At the r2SCAN level, yttrium platinum antimonide (space group F4̄3m) shows a mean electronic permittivity of 17.89. According to r2SCAN, wurtzite-derived beta-copper gallium oxide has a mean electronic permittivity of 5.69. According to r2SCAN, LaCuZnAs₂ (space group P3m1) has a mean electronic permittivity of 17.13. At the r²SCAN+rVV10 and r²SCAN level, Sb₂Se₂S (space group R3m) shows a mean electronic permittivity of 19.76. At the r2SCAN level, Pb₂MgTeO₆ (space group Fm3̄m) shows a mean electronic permittivity of 5.11.